Crystal	Symmetry	System	Method	Result
NaInS2	R-3m	-	a photodiode's simulation (drift-diffusion, with HSE06's gap and AMSET on r2SCAN's bands)	PD bandwidth 1.71 GHz; η × f_3dB 1.48 GHz; saturation current density J_sat 373.0 A/cm²; quantum efficiency under 355 nm illumination 86 %
monoclinic zinc diarsenide	-	wavelength: 850, thickness: 600, diameter: 5, bias: 1.2, gap: HSE06, bands: hse06	a photodiode's simulation (drift-diffusion, with HSE06's gap and carriers and r2SCAN's spectrum)	PD bandwidth 66.42 GHz; quantum efficiency under 850 nm illumination 88 %; η × f_3dB 58.72 GHz; saturation current density J_sat 23562.3 A/cm²